{"formula": "M'-TaYO4", "sg": "P2/c, monoclinic", "xc": "PBEsol", "mean distance from Y to its 8 nearest neighbours [Å]": 2.354}